DFT results

r²SCAN gives Zr5SbP2 (space group I4/mcm) a bulk modulus K of 137 GPa.
As measured, Lu2Si2O7 (C2/m) has a density of 6.23 g/cm³ (thortveitite type, monoclinic). r²SCAN gives Lu2Si2O7 (space group C2/m) a mass per unit volume of 6.24 g/cm3, an energy above the convex hull of competing phases of -20 meV per atom and an atomisation energy per atom of 6.93 eV/atom.
r²SCAN gives the (010) surface plane of double perovskite IrNd2NaO6 (O termination above O and Nd) (remark: 4f moments left out) a sphere-integrated magnetic moment of the topmost iridium atoms of 0.70 μB.
r2SCAN+rVV10 predicts that Zn2GaF8 (space group P-1) has a Zn 3d projected DOS at the Fermi level (states/eV per Zn atom) of 0.68, a Ga 4s projected DOS at the Fermi level (states/eV per Ga atom) of 0.003, a Ga 4p projected DOS at the Fermi level (states/eV per Ga atom) of 0.004 and a F 2p projected DOS at the Fermi level (states/eV per F atom) of 0.39.
a dielectric-dependent hybrid with spin–orbit coupling gives the junction between SrHf0.5Ge0.5O3 and KNb0.75Sb0.25O3, (001) orientation, at the in-plane lattice constant of KNb0.75Sb0.25O3 (remark: this method failed a lab check: barrier for electrons) a conduction band discontinuity ΔEc (positive if higher in KNb0.75Sb0.25O3) of -3.70 eV.
r2SCAN+rVV10 predicts that SnCdRbBr6 (space group P-31c) has a formation enthalpy of -1.09 eV/atom.
SevenNet-0 (machine-learned potential) gives AuNb2C (space group R-3m) a lowest zone-center optical phonon frequency (negative if imaginary) of 76.43 1/cm.
r²SCAN predicts that Pt on an AlGaN2(10-10) substrate has a specific interface energy γi of 0.82 J m-2.
r²SCAN predicts that Y2ScIrGa3Ge2 (space group Amm2) has a volume per atom of 18.9 Å³/atom.
r²SCAN predicts that SnGaAg2La (space group P4/nmm) has a σ_abs/V for a small spherical nanoparticle in water at λ = 400–700 nm of 20 μm²/μm³ and a σ_abs/V for a small spherical nanoparticle in water at λ = 700–1350 nm of 7.1 μm²/μm³.
r2SCAN+rVV10 predicts that InCs6As3 (space group P21/m) has a vibrational Helmholtz energy A_vib at 50 K of 11 meV per atom, a vibrational Helmholtz energy A_vib at 100 K of 0.0 meV per atom, a vibrational Helmholtz energy A_vib at 200 K of -38 meV per atom, a vibrational Helmholtz energy A_vib at 298 K of -88 meV per atom, a vibrational Helmholtz energy A_vib at 600 K of -286 meV per atom and a vibrational Helmholtz energy A_vib at 1000 K of -610 meV per atom.
r2SCAN with spin–orbit coupling gives hole transport in thulium trihydride (space group P-3c1) (remark: The undoped crystal's own electrons and holes change the coefficient by 10 μV/K or more up to 10¹⁹ per cm³ at 300 K, up to 10²⁰ at 600 K and up to 10²⁰ at 900 K, and the second set's often at heavier doping and lower temperature too. Those values hang on the gap, and on giving electrons and holes the same relaxation time. r2SCAN can close a real gap. In the DFT code and without spin-orbit coupling, HSE06 gives these bands a gap of 0.12 eV) a Seebeck coefficient (1e+18 cm⁻³ doping, 300 K) of 6 μV K⁻¹, a Seebeck coefficient (1e+19 cm⁻³ doping, 300 K) of 21 μV K⁻¹ and a Seebeck coefficient (1e+20 cm⁻³ doping, 300 K) of 45 μV K⁻¹.
r2SCAN with spin–orbit coupling gives Y3Ag3TeS8 (space group R-3m) a Seebeck coefficient along a at zero doping and T = 900 K of -223 μV K⁻¹ and a Sc (undoped, 900 K) of 156 μV K⁻¹.
r²SCAN gives Sn3Pd4Ca2Ge (space group P-4m2) a palladium 4d occupation number per atom of 9.4, a palladium 4d band centre (filled states only, Fermi level at zero) of -3.42 eV, a tin 5s occupation number per atom of 1.5, a tin 5s band centre (filled states only, Fermi level at zero) of -7.64 eV, a tin 5p occupation number per atom of 3.0 and a tin 5p band centre (filled states only, Fermi level at zero) of -2.91 eV.
r2SCAN+rVV10 predicts that CdZnSe2 (space group Pmn21) (at 300 K) has a median free path ℓ of the phonons that carry heat of 60 nm, a v_median of heat-carrying phonons of 1.7 km s⁻¹ and a thermal-conductivity-weighted median phonon lifetime of 39 ps.
GGA-PBEsol predicts that Ba3AlO4F (space group I4/mcm) has a lowest zone-center optical phonon frequency (negative if imaginary) of 35.74 1/cm, an orientationally averaged electronic relative permittivity εr,∞ of 3.833, a zero-frequency electronic refractive index (directional average) of 1.958 and a birefringence n∥ − n⊥ relative to the optic axis of -0.014.
r2SCAN+rVV10 gives YSeI (space group Pmmn) a volume per atom of 35.1 Å³/atom.
r²SCAN gives WCa2O5 (space group C2) (calculated at 300 K) a 50% thermal conductivity accumulation frequency at 100 nm grain size of 70 1/cm and a 90% thermal conductivity accumulation frequency at 100 nm grain size of 334 1/cm.
r²SCAN predicts that Al8PdSc2 (space group P4/mmm) has a plasma frequency along the a axis of 5.6 eV and a ħω_p,c of 3.2 eV.
HSE06 with spin–orbit coupling gives AuCsTe (space group Pmma) an intrinsic carrier concentration at 900 K of 1.8e+15 cm^-3.
r2SCAN+rVV10 predicts that TlBi5S8 (space group Cm) has an average Bader charge of Tl of 0.68 e, an average Bader charge of Bi of 1.36 e and an average Bader charge of S of -0.93 e.
r2SCAN+U+rVV10 predicts that VNaI4 (space group P-1) has a mean Bader atomic volume of sodium of 9.6 Å^3, a mean Bader atomic volume of vanadium of 11.9 Å^3 and a mean Bader atomic volume of iodine of 46.5 Å^3.
r²SCAN gives Nb2V4Si3C3 (space group C2/c) an interband ε2 at 3 eV of 15 and an interband ε2 at 5 eV of 13.
r2SCAN+U predicts that La2FeGaO6 (space group P21/c) has a 1D u_rms(La) at 0 K of 0.034 angstrom, a 1D u_rms(Fe) at 0 K of 0.037 angstrom, a 1D u_rms(Ga) at 0 K of 0.035 angstrom and a 1D u_rms(O) at 0 K of 0.057 angstrom.
r²SCAN predicts that La3CoAlS7 (space group P63) has a specific heat at constant volume at 298 K of 0.376 J/g·K.
r2SCAN+rVV10 gives C35H24Cu2N2O14 (space group P-1) a formation enthalpy of -0.35 eV/atom.
r²SCAN gives LaHfBiO6 (space group P312) (remark: without LO-TO splitting) a highest Γ-point phonon frequency of 637 1/cm.
RPBE predicts that the (110) surface of Fe3Si (space group Fm-3m) has a ΔE_H (RPBE) of -0.68 eV, a CH3 adsorption energy using the revised PBE functional of Hammer, Hansen and Nørskov of 0.49 eV and a RPBE adsorption energy of H relative to that of CH3 of -1.18 eV.
r2SCAN+rVV10 predicts that URb2S4 (space group I4/mmm) has an energy above hull (E_hull) of 25 meV per atom, an atomisation energy per atom of 4.34 eV/atom, a mass per unit volume of 4.11 g/cm3 and a formation enthalpy with spin-orbit coupling of -1.504 eV/atom.
PET-MAD-S 1.6 (machine-learned potential) gives TiCaCl6 (space group R-3m) (remark: without LO-TO splitting) a highest Γ-point phonon frequency of 374 1/cm.
r²SCAN predicts that Sn4Ti6Y (space group R-3m) has an EFG Vzz (Y) of -4.07 ×10²¹ V/m², an Y quadrupolar asymmetry parameter ηQ of 0.00, an EFG Vzz (Ti) of -3.29 ×10²¹ V/m², a Ti quadrupolar asymmetry parameter ηQ of 0.06, a Ti quadrupolar coupling magnitude of 19.7 MHz and a max. NQR freq. (Ti) of 4.21 MHz.
r2SCAN+rVV10 predicts that PtGeSe3 (space group C2/m) has a nearest-neighbour Ge–Se distance of 2.37 angstrom and a nearest-neighbour Pt–Se distance of 2.44 angstrom.